Computed values

| Formula | Space group | System | Method | Result |
|---|---|---|---|---|
| In₂ScYN₄ | I4/mmm, #139 | - | PET-OMat-S+D3(BJ) (machine-learned potential) | lowest optical phonon at the zone centre (negative if imaginary) 75.10 cm⁻¹ |
| In₈Mg | I4/mmm, #139 | - | PET-OMat-S (machine-learned potential) | lowest optical phonon at the zone centre (negative if imaginary) 29.53 cm⁻¹ |
| Au₂RhSc | P4/mmm, #123 | - | PET-OMat-S (machine-learned potential) | lowest optical phonon at the zone centre (negative if imaginary) 88.76 cm⁻¹ |
| CdBeSe₂ | P4̄m2, #115 | on the lattice of BeZnSe2 | r2SCAN meta-GGA | lowest optical phonon at the zone centre (negative if imaginary) 69.38 cm⁻¹; mean electronic relative permittivity 6.213; long-wavelength refractive index (mean over directions) 2.493; birefringence (extraordinary less ordinary index) 0.030 |
| CrTa₂Ti | P4/mmm, #123 | - | SevenNet-l3i5 (machine-learned potential) | lowest optical phonon at the zone centre (negative if imaginary) 71.52 cm⁻¹ |
| NiAg3In2 | P2/m | - | SevenNet-l3i5 (machine-learned potential) | lowest optical phonon at the zone centre (negative if imaginary) 62.50 cm⁻¹ |
| chalcopyrite InAgTe₂ | - | +1.5% uniaxial strain along [110] | r2SCAN meta-GGA | lowest optical phonon at the zone centre (negative if imaginary) 29.01 cm⁻¹ |
| ZnAlPSe | R3m | - | PET-OMAD-S (machine-learned potential) | lowest optical phonon at the zone centre (negative if imaginary) 76.62 cm⁻¹ |
| Cu₂Ba₂STeSe | Cm, #8 | +2% biaxial strain in the (001) plane | HSE06 hybrid DFT | lowest optical phonon at the zone centre (negative if imaginary) 45.56 cm⁻¹ |
| Au₄Sr₄As₃P | Imm2, #44 | -0.5% biaxial strain in the (001) plane | MACE-MPA-0 (machine-learned potential) | lowest optical phonon at the zone centre (negative if imaginary) 20.71 cm⁻¹ |
| Ir₂Nb₃Ta₃ | Pmm2, #25 | - | SevenNet-0 (machine-learned potential) | lowest optical phonon at the zone centre (negative if imaginary) 77.13 cm⁻¹ |
| NiPtZr₂Si₂ | R3m, #160 | - | PET-OMat-S (machine-learned potential) | lowest optical phonon at the zone centre (negative if imaginary) 106.8 cm⁻¹ |
| TiHf3S5Se3 | P3m1 | - | r2SCAN+rVV10 | lowest optical phonon at the zone centre (negative if imaginary) 12.65 cm⁻¹ |
| Ca₃SrS₄ | P4/mmm, #123 | +0.75% uniaxial strain along [110] | vdW-DF2 | lowest optical phonon at the zone centre (negative if imaginary) 70.60 cm⁻¹ |
| Zn₄HgSSe₄ | R3m, #160 | +0.5% biaxial strain in the (10-10) plane | MACE-MPA-0 (machine-learned potential) | lowest optical phonon at the zone centre (negative if imaginary) 23.29 cm⁻¹ |
| SnHfS₄ | P3m1, #156 | +1.5% uniaxial strain along [1-100] | r2SCAN+D3(BJ) | lowest optical phonon at the zone centre (negative if imaginary) 21.72 cm⁻¹ |